DFT results

Crystal, Space group, Theory, Remark, Bulk modulus [GPa]
FeTaB3, Cmcm, r2SCAN, -, 269
Al2Ag6La, P4/mmm, r2SCAN, -, 87
Ge4RuP4, P1, PET-MAD-S 1.6 (machine-learned potential), -, 97
NiHfN2, I41/amd, PET-OMat-S (machine-learned potential), not the ground state, 162
Mo2InYO8, P-3m1, r2SCAN+U, -, 34
Y2KPTe2, P-3m1, r2SCAN+rVV10, -, 46
ordered Mg0.5Cd0.5S0.25Te0.75, Cm, PBEsol, -, 42
SnCoMn2, Imm2, r2SCAN, -, 101
Tl2BaO2, R-3m, r2SCAN+D3(BJ), -, 37
ordered Fe3Ga0.2Al0.8, P4/mmm, r2SCAN, -, 171
cubic antiperovskite SnCa3O, -, r2SCAN, -, 60
GeV3O9, Cc, r2SCAN+U, -, 51
C8H7O9Tb, P-1, r2SCAN+rVV10, -, 41
RuMoV2, Fm-3m, r2SCAN, -, 259
Fe5V, P4/mmm, r2SCAN, -, 156
Zn3SnSe2Te2, Amm2, PBEsol, -, 46
NpMg2Na3S6, C2/m, r2SCAN, -, 50
Cd2TlPd6Pt3, C2/m, MACE-MPA-0 (machine-learned potential), -, 134
Ca3Au2Zn2As4, P-3m1, r2SCAN, -, 67
BiPd3, Pmma, r2SCAN, -, 138
InCuGd, P-62m, r2SCAN, -, 80
NbHfBi3O9, P2_1, r2SCAN, -, 71
TiRhMnO6, P-31c, r2SCAN+U, -, 218
ordered Sr0.5Ca0.5SnO3, Pmn2_1, r2SCAN, -, 163